Q: What does r2SCAN with HSE06 band edges give for substitutional Ge on the B site in beta-CaB4O7 (4b site (0.12, 0.67, 0.49))?
A: The (+1/-1) level relative to the valence band maximum is 4.79 eV, the (+1/-1) level's depth below the conduction band minimum is 3.80 eV, the (-1/-3) level relative to the valence band maximum is 7.08 eV and the (-1/-3) level's depth below the conduction band minimum is 1.51 eV.

Task: estimate the DFT (r2SCAN) result for Zr2Ni9Sb in No. 123.
Answer: zirconium 4d occupation number per atom 3.2, barycentre of the filled part of the Zr 4d band referenced to the Fermi energy -3.39 eV, nickel 3d occupation number per atom 8.9, barycentre of the filled part of the Ni 3d band referenced to the Fermi energy -2.22 eV, antimony 5s occupation number per atom 1.6 and barycentre of the filled part of the Sb 5s band referenced to the Fermi energy -11.12 eV